Simulation summary

With r2SCAN meta-GGA, we obtain for Cu4PdLa [No. 216] an elastic stiffness constant C11 of 168 GPa, an elastic stiffness constant C12 of 89.1 GPa and an elastic stiffness constant C44 of 39.1 GPa.
With r2SCAN meta-GGA, we obtain for the (100) surface of Lu2Cu2O5 [Pna21] (ending in half a plane of O over Cu, Lu, half a plane of O, O, 2 O, Lu, Cu, Cu, Lu, 2 O, O, 2 O, Lu, Cu, Cu, Lu, 2 O, O, 2 O, Lu, Cu, Cu, Lu, 2 O and O) a local magnetic moment of the topmost Cu atoms of 0.54 Bohr magnetons.